Calculated properties

HSE06 gives BaB2GeO6 in R-3 an electron effective mass of 1.15 m0.

DD-RSH-CAM gives the Ga_Ge defect in krieselite (Al2GeO4F2) (remark: further charges may be stable) a (0/-) level relative to the valence band maximum of 3.34 eV and a (0/-) level's depth below the conduction band minimum of 5.79 eV.

PBEsol predicts that CuAsSe in P-3m1 has a frequency of the lowest Γ-point optical mode (negative values denote imaginary frequencies) of 49.08 cm⁻¹.

HSE06+BSE predicts that RbLiBr2 in P4/nmm, tetragonal has a refractive index n at 589 nm with electron-hole interaction of 1.863.

r2SCAN gives WSb2O6 in P21 a shear modulus G of 36.2 GPa, a Young's modulus of elasticity of 89.0 GPa, a Poisson's ratio σ of 0.23, a D_calc of 6.77 g/cm³, an inverse volume compressibility of 53.9 GPa and a universal anisotropy index (5G_V/GR + KV/KR − 6) of 0.51. In experiments on WSb2O6 (tungstibite, P21212), the density is 6.9 g/cm³ (single crystal).

r2SCAN+SOC gives LaNiPt2 in R-3m, rhombohedral a m_orb(Pt) for M ∥ a of 0.023 Bohr magnetons.

r2SCAN+rVV10 gives HfNbONS2 in P21, monoclinic a V/N of 14.7 Å³ per atom.

r2SCAN predicts that Mg4In5Ga in P-1, triclinic has an absorption cross section per particle volume (C_abs/V) for a small sphere immersed in water, 400 to 700 nm of 4.9 μm²/μm³ and an absorption cross section per particle volume (C_abs/V) for a small sphere immersed in water, 700 to 1350 nm of 1.4 μm²/μm³.

r2SCAN predicts that TbPt2Si2 in I4/mmm, tetragonal has a pressure derivative of the highest mode frequency of 9.1 cm-1/GPa, a −∂ln ν/∂ln V for the topmost phonon mode of 3.03, a lowest mode Grüneisen constant from 50 cm-1 upwards of 1.29 and a K0 of 147 GPa.

r2SCAN+rVV10 gives Cs2PoCl6 in Fm-3m, cubic an energy above the convex hull of 0.0 meV/atom, a cohesive energy per atom of 3.02 eV per atom, a D_calc of 3.99 g/cm³ and an E_form (SOC) of -1.639 eV per atom. In experiments on Cs2PoCl6 (Fm-3m), the density is 3.82 g/cm³ (face-centered cubic).

r2SCAN gives MgFeRuP2 in I-4m2, tetragonal a maximum ρλ over the transport axes of 24.6 ×10⁻¹⁶ Ω m².

r2SCAN predicts that SrAl2O4 in P63, hexagonal has an effective mass of conduction electrons within the a–b plane of 0.44 m0 and an electron effective mass along the c axis of 0.44 m0.

LDA gives NbPt2SSe5 in P3m1, trigonal (remark: doubtful: it includes the strain energy of another functional's geometry) an E_f of -0.53 eV per atom.

r2SCAN+rVV10 predicts that Sr2CeInS5 in Cmc21 has an electron effective mass along [100] of 0.26 m0, an electron effective mass along the c axis of 0.43 m0 and an electron effective mass me* along the b direction of 1.2 m0.

HSE06+SOC gives holes in Bi4Ta2O11 in P-1 a highest power factor normalised by the relaxation time at 300 K of 7.8 ×10¹⁰ W/(m K² s), a highest power factor normalised by the relaxation time at 600 K of 10 ×10¹⁰ W/(m K² s) and a highest power factor normalised by the relaxation time at 900 K of 11 ×10¹⁰ W/(m K² s).

HSE06 predicts that LaCuOTe(001) in P4/nmm, tetragonal (terminated by half a plane of Cu over Te, from the bulk band edges) has a surface EA of 3.07 eV.

r2SCAN gives LaY8 in Fmm2, orthorhombic an electron population outside the atomic regions per formula unit of 0.43.

r2SCAN+rVV10 predicts that Na2(NH3)2B12H12(01-11) in P-3m1, trigonal (terminated by half a plane of H over half a plane of H and H2B, from the bulk band edges) has a surface EA of 1.72 eV.

r2SCAN+rVV10 shifted to the HSE06 gap predicts that C6H8NNaO5 in Ima2, orthorhombic has a calculated absorption onset relative to the band gap of 0.10 eV, an optical absorption edge at 10 μm⁻¹ (direct transitions only) of 3.10 eV, an absorption coefficient at 589 nm from direct transitions of 0.00 per μm and an ideal solar cell efficiency η (thickness L = 0.5 μm, direct absorption) of 5.5 %.

r2SCAN+rVV10 predicts that Na2MgSiSe4 in I-4, tetragonal has a V/N of 26.0 Å³ per atom.

r2SCAN gives wolframite-type ScTaO4 in P2/c an elastic constant C46 of -19.1 GPa.

r2SCAN+rVV10 predicts that Fm-3m Al(100) on R-3m B6O(10-11) (remark: this method failed a lab check: work of separation) has an ideal work of separation of 3.12 J m⁻².

r2SCAN gives CaNi9Sn2 in P4/mbm, tetragonal a dNN(Ni–Ni) of 2.33 Å, a first-neighbor distance r(Ni–Sn) of 2.59 Å and a first-neighbor distance r(Ca–Ni) of 3.03 Å.

SCAN gives SnGeP2 in I-42d, tetragonal (remark: doubtful: it includes the strain energy of another functional's geometry) an E_f of 0.21 eV per atom.